Simulation summary

Calculations on SrMg<sub>2</sub>N<sub>2</sub> in P-3m1 with diffusion Monte Carlo on cohesion (with LDA's fixed nodes, against r2SCAN+rVV10) yield a correction by diffusion Monte Carlo to the cohesive energy of -0.24 eV per atom.
Calculations on V2IrPt5 in Amm2 with r²SCAN yield a magnetisation of 0.074 T and a spin polarisation at Fermi level of 21 %.
With r²SCAN, we obtain for LaNbO<sub>4</sub> in I4<sub>1</sub>/amd a formation energy of -3.41 eV per atom.
With vdW-DF2, we obtain for C<sub>2</sub>H<sub>6</sub>O<sub>2</sub> in P2<sub>1</sub>2<sub>1</sub>2<sub>1</sub> a hole mass (harmonic mean over directions) of 4.849 m_e.
With r2SCAN with the coupling to phonons, we obtain for Pd<sub>6</sub>Ag<sub>2</sub>S in Fm-3m a Sommerfeld coefficient γ in r2SCAN, with any correction for spin-orbit coupling of 8.98 mJ/(mol K²).
Calculations on Zr3PtCu2Al3 in P-62m with r²SCAN yield a phonon energy below which half of the resistivity at 77 K lies of 18 meV.
Calculations on Li<sub>6</sub>NpO<sub>6</sub> in R-3m with HSE yield a computed least direct gap of 4.32 eV.
Calculations on H<sub>2</sub>ICl<sub>2</sub> in C2/c with r2SCAN+rVV10 yield a states at the Fermi level of 0.072 per eV per atom.
With r²SCAN, we obtain for CdZrCu<sub>4</sub> in F-43m a volume of 14.3 Å³ per atom.
Calculations on Ca<sub>2</sub>MgAsP in Cmc2<sub>1</sub> with r²SCAN yield a strongest infrared line of 350 cm-1, a strongest infrared line's intensity of 405 km/mol, a total infrared intensity of 2327 km/mol and a highest polar longitudinal frequency of 389 cm-1.
With HSE, we obtain for a Br-on-N substitution in amorphous Si–N–O (40 at.% Si, 40 at.% N and 20 at.% O) (remark: this method failed its lab check in oxides; a learned potential made the glass; the carrier often lies away from the defect) a standard deviation over sites of the transition level above valence band (+2/+1) of 1.21 eV, a standard deviation over sites of the transition level above valence band (+1/0) of 0.65 eV and a standard deviation over sites of the transition level above valence band (0/-1) of 0.40 eV.
With MS-B86bl, we obtain for a neutral vanadium-site vacancy (site 1 of 2) in Ta<sub>4</sub>V<sub>2</sub>C<sub>3</sub> in P3m1 (36-atom supercell, referenced to the pure elements) (remark: doubtful: it includes the strain energy of another functional's geometry) a formation energy of 4.84 eV.
With r2SCAN+rVV10, we obtain for Pd<sub>3</sub>RhTe<sub>8</sub> in C2/m a states at Fermi level with spin-orbit coupling of 0.34 per eV per atom.
With r²SCAN, we obtain for Cs<sub>2</sub>RbCa<sub>2</sub>F<sub>7</sub> in I4/mmm a field gradient Vzz (Cs) of -2.45 ×10²¹ V/m², a field gradient's asymmetry (Cs) of 0.00, a quadrupole coupling size (Cs) of 0.204 MHz, a highest NQR line (Cs) of 0.044 MHz, a field gradient Vzz (Rb) of 0.36 ×10²¹ V/m² and a field gradient's asymmetry (Rb) of 0.00.
With HSE06 with spin-orbit coupling where it matters, at 300 K, we obtain for PbHg<sub>3</sub>CdZn<sub>4</sub>Sn<sub>3</sub>O<sub>16</sub> in P2 a density-of-states mass of the electrons in HSE06 of 0.21 mₑ.
Calculations on C<sub>38</sub>H<sub>30</sub>S<sub>2</sub> in P-1 with r2SCAN+rVV10 yield a computed least direct gap slope with log volume of 0.52 eV and a hydrostatic bulk modulus of 11.2 GPa.